Within r²SCAN+rVV10, InCuI3Br (P1) is found to have a density-of-states mass of conduction electrons of 0.43 mₑ, an effective density of states in the conduction band at room temperature of 7e+18 per cm³, an energy difference between the first and second conduction bands of 1.93 eV, an effective mass (holes) of 2.0 mₑ, a hole DOS effective mass of 2.7 mₑ and an effective density of states for holes at room temperature of 1.1e+20 per cm³. Within r²SCAN+rVV10, C7H9LiO9S (P-1) is found to have a density-of-states mass of conduction electrons of 8.8 mₑ, an effective density of states in the conduction band at room temperature of 6.5e+20 per cm³, an energy difference between the first and second conduction bands of 0.72 eV, an effective mass (holes) of 3.7 mₑ, a hole DOS effective mass of 7.7 mₑ and an effective density of states for holes at room temperature of 5.3e+20 per cm³. BaNa2OS (Cmcm) was studied in DFT (r2SCAN), where its density-of-states mass of conduction electrons equals 0.44 mₑ, its effective density of states in the conduction band at room temperature equals 7.4e+18 per cm³, its energy difference between the first and second conduction bands equals 0.58 eV, its effective mass (holes) equals 1.2 mₑ, its hole DOS effective mass equals 4.3 mₑ and its effective density of states for holes at room temperature equals 2.2e+20 per cm³. Within r²SCAN+U, YCo2CmO6 (Pmc21) is found to have a density-of-states mass of conduction electrons of 1.4 mₑ, an effective density of states in the conduction band at room temperature of 4.2e+19 per cm³, a gap to the next-higher conduction band in the same spin channel of 0.03 eV, an effective mass (holes) of 8.4 mₑ, a hole DOS effective mass of 8.9 mₑ and an effective density of states for holes at room temperature of 6.6e+20 per cm³.